First-principles data

| compound | space group | functional | remark | heat of formation [eV atom⁻¹] | lab value |
|---|---|---|---|---|---|
| cerussite (PbCO3) | Pnma | DFT-r2SCAN | - | -1.49 | formation enthalpy = -703 kJ/mol (orthorhombic) |
| cubic VRu₂Ge | No. 225 | RPBE | - | -0.34 | - |
| cubic GaTi₃C | No. 221 | DFT-r2SCAN | - | -0.70 | - |
| cubic Sc₄Si₃ | No. 220 | DFT-PBEsol | - | -0.77 | - |
| orthorhombic C₂H₅Li₂NO₆S | No. 33 | r²SCAN+rVV10 | - | -1.23 | - |
| tetragonal Au₃CuSr₂Sb₄ | No. 115 | r²SCAN+rVV10 | - | -0.54 | - |
| monoclinic Bi₆Se₅ | No. 12 | DFT-HSE06 | - | -0.12 | - |
| VCoNi2 | Cmcm | DFT-r2SCAN | - | -0.16 | - |
| GaIn3P2Sb2 | Amm2 | DFT-PBEsol | - | -0.10 | - |
| monoclinic scandium tantalate | No. 15 | DFT-PBEsol | - | -3.22 | - |
| monoclinic C₈H₈FNO₂ | No. 14 | r²SCAN+rVV10 | - | -0.39 | - |
| tetragonal HgNaPS₄ | No. 82 | DFT (LDA) | - | -0.53 | - |
| HfGeF6 | Fm-3m | DFT-r2SCAN | - | -3.25 | - |
| CaHfPb2O6 | P4mm | WC | doubtful: it includes the strain energy of another functional's geometry | -2.12 | - |
| BaCu2O4 | I41/a | DFT-r2SCAN | - | -1.40 | - |
| monoclinic GaSi₂Sb | No. 6 | r²SCAN+rVV10 | - | -0.06 | - |
| monoclinic Sn₃AsSe₆ | No. 11 | r²SCAN+rVV10 | - | -0.33 | - |
| monoclinic Ni₂CoPt₆Mg₃ | No. 12 | DFT-PBEsol | - | -0.42 | - |
| cubic magnesium peroxide | No. 205 | DFT-r2SCAN | - | -1.87 | formation enthalpy = -148.9 kcal/mol (298 K) |
| PtCu4Au5 | P4/mmm | DFT-r2SCAN | - | -0.04 | - |
| trigonal LiRbGeF₆ | No. 149 | OFR2 | doubtful: it includes the strain energy of another functional's geometry | -2.72 | - |
| monoclinic BaSF₆ | No. 5 | DFT-r2SCAN | - | -2.57 | - |
| trigonal SnLiNaF₆ | No. 163 | DFT-r2SCAN | - | -2.95 | - |
| C4H18N2O9P2 | P-1 | r²SCAN+rVV10 | - | -0.93 | - |